{"compound": "ZnTiO3", "space_group": "Imma", "method": "r²SCAN+U", "volume [Å³ per atom]": 11.1}